Sc4SbS2 [Cmcm] / PET-MAD-S 1.6 (machine-learned potential) / conventional cell volume 570.5 Å³ / number of atoms in the cell 28
KTbO2 [No. 166] / DFT (r2SCAN) / cell volume (hexagonal axes) 194.5 Å³ / number of formula units Z 3
CaAgAs [No. 187] / PET-OMAD-S (machine-learned potential) / cell volume V (3 atoms) 66.83 Å³ / volume per atom 22.28 Å³
CuSn4 [No. 68] / HISS / unit-cell volume 474.6 Å³ / number of formula units Z 4
(NH4)3LiSn4F12 [No. 1] / HSEsol / conventional cell volume (Z = 1) 396.5 Å³
NaH2N [No. 5] / WC / conventional cell volume 78.66 Å³ / number of formula units Z 2
BaIr2Sn5 [No. 71] / DFT-PBEsol / cell volume V (Z = 2) 393.1 Å³
Ti4In2CO [P-3m1] / hybrid DFT (HSE06) / unit cell volume (Z = 1) 115.7 Å³ / volume per atom 14.46 Å³
Sb [No. 123] / DFT-PBE / volume of the unit cell 29.99 Å³ / number of atoms in the cell 1
CoPt3Ni2Si3 [No. 44] / PET-OMat-S (machine-learned potential) / unit cell volume 245.3 Å³ / number of atoms in the cell 18
CdI2-type PtSe2 / DFT (LDA) / volume of the unit cell (3 atoms) 57.50 Å³
Sc2Ti2Se7 [C2/m] / LDA+U / unit cell volume 571.3 Å³ / number of formula units Z 2
Hf2ZrTiS8 [No. 12] / PBE+D3(BJ) / volume of the conventional unit cell 498.6 Å³ / number of formula units Z 2
RbAg3F6 [Cmmm] / DFT-PBEsol / unit-cell volume (20 atoms) 333.6 Å³
Rb2Sn2O3 [R-3m] / r2SCAN+rVV10 / cell volume V (hexagonal axes, 21 atoms) 475.0 Å³ / volume per atom 22.62 Å³
Y2S3 [Pnma] / DFT (r2SCAN) / unit cell volume 432.8 Å³ / number of formula units Z 4 / volume per atom 21.64 Å³
TiVO4 [No. 7] / DFT-PBEsol / volume of the conventional unit cell 120.6 Å³ / number of formula units Z 2 / volume per atom 10.05 Å³
VWO5 [No. 107] / DFT-PBE / volume of the unit cell 236.6 Å³ / number of formula units Z 2 / volume per atom 16.90 Å³
In2AlAs3 [No. 156] / DFT-PBEsol / volume of the conventional unit cell 158.2 Å³ / number of atoms in the cell 6
BiInTe [P-3m1] / hybrid DFT (HSE06) / volume of the conventional unit cell 227.0 Å³ / number of atoms in the cell 6
Sr2Ir2InSi [No. 99] / hybrid DFT (HSE06) / unit cell volume (Z = 1) 146.6 Å³
Co3Cu [No. 139] / PET-OMat-S (machine-learned potential) / unit cell volume (Z = 2) 88.78 Å³
RhCdSn [No. 216] / DFT (r2SCAN) / unit cell volume 249.1 Å³ / number of formula units Z 4
Na2AuH3 [No. 166] / DFT (r2SCAN) / conventional cell volume (hexagonal axes) 253.8 Å³ / number of formula units Z 3